DFT results

Within r2SCAN meta-GGA, Ti2MoRh9 in P4/mmm, no. 123 is found to have a density of states at the Fermi energy of 0.55 per eV per atom.

MgTiAgAu in F-43m was studied in r2SCAN meta-GGA, where its density of states at the Fermi energy equals 0.56 per eV per atom.

Within r2SCAN meta-GGA, Sr2Ag7 in R-3m, no. 166 is found to have a density of states at the Fermi energy of 0.48 per eV per atom.

Within r2SCAN meta-GGA, Mg15Ti in P-6m2, no. 187 is found to have a density of states at the Fermi energy of 0.46 per eV per atom.

Ag5UCl12 in P-1, no. 2 was studied in r2SCAN+rVV10, where its density of states at the Fermi energy equals 0.25 per eV per atom.

Zr2CrZn16 in R3m, no. 160 was studied in r2SCAN meta-GGA, where its density of states at the Fermi energy equals 0.24 per eV per atom.

Within r2SCAN meta-GGA, Ni7Zn2Ga3 in Fmmm, no. 69 is found to have a density of states at the Fermi energy of 0.42 per eV per atom.

Ca2Cu4ZnGe3 in P-4m2 was studied in r2SCAN meta-GGA, where its density of states at the Fermi energy equals 0.39 per eV per atom.